| Compound | Space group | System | Functional | Result |
|---|---|---|---|---|
| Sr₂AgF₈ | Immm, #71 | - | r²SCAN | density of states effective mass for electrons 12 m_e; conduction band effective density of states N_c at 300 K 1e+21 cm⁻³; splitting between the lowest CB and the next like-spin CB 0.60 eV; hole effective mass m_p* 24 m_e; valence-band density-of-states effective mass 17 m_e; effective DOS N_v (T = 300 K) 1.8e+21 cm⁻³ |
| Na₂PO₃F | P2₁2₁2₁, #19 | - | r²SCAN shifted to the HSE06 gap | index of refraction for a-polarized light (589 nm) 1.50; b-axis refractive index at 589 nm 1.47; c-axis refractive index at 589 nm 1.49 |
| SrCuCr₂O₈ | P1̄, #2 | - | r²SCAN | phonon free energy F_ph(50 K) 72 meV per atom; phonon free energy F_ph(100 K) 70 meV per atom; phonon free energy F_ph(200 K) 59 meV per atom; phonon free energy F_ph(298 K) 40 meV per atom; phonon free energy F_ph(600 K) -53 meV per atom; phonon free energy F_ph(1000 K) -230 meV per atom |
| GdNi4As2 | P42/mnm | (100) surface, 3.6 Å film | PBEsol | mean nearest-neighbour distance 2.365 angstrom; extent of the slab's atomic coordinates along the surface normal 2.936 angstrom; shortest interatomic distance 2.252 angstrom |